We ran r²SCAN on AlZnNi3Y (space group P2/m) and found that its states at the Fermi level per eV per atom of its element (Y 4d) is 0.71, its states at the Fermi level per eV per atom of its element (Ni 3d) is 0.52, its states at the Fermi level per eV per atom of its element (Zn 3d) is 0.019 and its states at the Fermi level per eV per atom of its element (Al 3p) is 0.46.
When AgPtLa (space group Pmma) is calculated with r²SCAN, the states at the Fermi level per eV per atom of its element (La 5d) is 0.93, the states at the Fermi level per eV per atom of its element (La 4f) is 0.094, the states at the Fermi level per eV per atom of its element (Pt 5d) is 0.19 and the states at the Fermi level per eV per atom of its element (Ag 4d) is 0.033.
We ran r²SCAN on Au6AgCu (space group P4/mmm) and found that its states at the Fermi level per eV per atom of its element (Cu 3d) is 0.074, its states at the Fermi level per eV per atom of its element (Ag 4d) is 0.035 and its states at the Fermi level per eV per atom of its element (Au 5d) is 0.095.
When La6C2NF3 (space group C2/m) is calculated with r²SCAN, the states at the Fermi level per eV per atom of its element (La 5d) is 0.59, the states at the Fermi level per eV per atom of its element (La 4f) is 0.083, the states at the Fermi level per eV per atom of its element (C 2p) is 0.056, the states at the Fermi level per eV per atom of its element (N 2p) is 0.025 and the states at the Fermi level per eV per atom of its element (F 2p) is 0.025.
When ordered CaIr2Ge0.5Si1.5 (space group P-4m2) is calculated with r²SCAN, the states at the Fermi level per eV per atom of its element (Ca 3d) is 0.34, the states at the Fermi level per eV per atom of its element (Ir 5d) is 0.39, the states at the Fermi level per eV per atom of its element (Ge 4s) is 0.045, the states at the Fermi level per eV per atom of its element (Ge 4p) is 0.47 and the states at the Fermi level per eV per atom of its element (Si 3p) is 0.32.
We ran r²SCAN on TaSc4N5 (space group Immm) and found that its states at the Fermi level per eV per atom of its element (Sc 3d) is 0.17, its states at the Fermi level per eV per atom of its element (Ta 5d) is 0.67 and its states at the Fermi level per eV per atom of its element (N 2p) is 0.070.
When SnAl2Ag8 (space group C2/m) is calculated with r²SCAN, the states at the Fermi level per eV per atom of its element (Ag 4d) is 0.049, the states at the Fermi level per eV per atom of its element (Al 3p) is 0.44, the states at the Fermi level per eV per atom of its element (Sn 5s) is 0.072 and the states at the Fermi level per eV per atom of its element (Sn 5p) is 0.56.
When TlPd4Sb2As (space group Imm2) is calculated with r²SCAN, the states at the Fermi level per eV per atom of its element (Pd 4d) is 0.24, the states at the Fermi level per eV per atom of its element (Tl 6s) is 0.16, the states at the Fermi level per eV per atom of its element (Tl 6p) is 0.20, the states at the Fermi level per eV per atom of its element (Sb 5s) is 0.079, the states at the Fermi level per eV per atom of its element (Sb 5p) is 0.47 and the states at the Fermi level per eV per atom of its element (As 4s) is 0.068.
We ran r²SCAN on AuCu6Pt (space group P4/mmm) and found that its states at the Fermi level per eV per atom of its element (Pt 5d) is 0.19, its states at the Fermi level per eV per atom of its element (Cu 3d) is 0.089 and its states at the Fermi level per eV per atom of its element (Au 5d) is 0.048.
We ran r²SCAN on Y3Os8B6 (space group Fmmm) and found that its states at the Fermi level per eV per atom of its element (Y 4d) is 0.29, its states at the Fermi level per eV per atom of its element (Os 5d) is 1.05 and its states at the Fermi level per eV per atom of its element (B 2p) is 0.15.
We ran r²SCAN on Ca2Au6Si (space group Fm-3m) and found that its states at the Fermi level per eV per atom of its element (Ca 3d) is 0.26, its states at the Fermi level per eV per atom of its element (Au 5d) is 0.069 and its states at the Fermi level per eV per atom of its element (Si 3p) is 0.39.
When Ga2Zn2MgLa (space group P-3m1) is calculated with r²SCAN, the states at the Fermi level per eV per atom of its element (La 5d) is 0.81, the states at the Fermi level per eV per atom of its element (La 4f) is 0.12, the states at the Fermi level per eV per atom of its element (Zn 3d) is 0.014, the states at the Fermi level per eV per atom of its element (Ga 4s) is 0.018 and the states at the Fermi level per eV per atom of its element (Ga 4p) is 0.55.
When In6NiBa (space group P4/mmm) is calculated with r²SCAN, the states at the Fermi level per eV per atom of its element (Ba 5d) is 0.36, the states at the Fermi level per eV per atom of its element (Ni 3d) is 0.32, the states at the Fermi level per eV per atom of its element (In 5s) is 0.044 and the states at the Fermi level per eV per atom of its element (In 5p) is 0.26.
When La5N4F (space group Immm) is calculated with r²SCAN, the states at the Fermi level per eV per atom of its element (La 5d) is 0.39, the states at the Fermi level per eV per atom of its element (La 4f) is 0.064, the states at the Fermi level per eV per atom of its element (N 2p) is 0.053 and the states at the Fermi level per eV per atom of its element (F 2p) is 0.014.
We ran r²SCAN on SnNiYb (space group Pnma) and found that its states at the Fermi level per eV per atom of its element (Yb 5d) is 0.44, its states at the Fermi level per eV per atom of its element (Yb 4f) is 1.35, its states at the Fermi level per eV per atom of its element (Ni 3d) is 0.52, its states at the Fermi level per eV per atom of its element (Sn 5s) is 0.031 and its states at the Fermi level per eV per atom of its element (Sn 5p) is 0.53.
When LaCu2Zn4 (space group I4/mmm) is calculated with r²SCAN, the states at the Fermi level per eV per atom of its element (La 5d) is 0.64, the states at the Fermi level per eV per atom of its element (La 4f) is 0.11, the states at the Fermi level per eV per atom of its element (Cu 3d) is 0.085 and the states at the Fermi level per eV per atom of its element (Zn 3d) is 0.007.